Simulation summary

Compound; Method; Electrically active surface concentration [10¹⁹ cm⁻³]
100-nm-thick germanium with 8×10¹⁹ arsenic atoms/cm³ on a wafer with 1×10¹⁷ gallium atoms/cm³ following an anneal of 0.028 s at 800 °C; VASP (PBE); 6.68
Ge:P (30 nm, [P] = 1×10²⁰ cm⁻³) on Ge:Ga ([Ga] = 1×10¹⁶ cm⁻³) after a 780 °C/0.1 s anneal; VASP (LDA); 6.41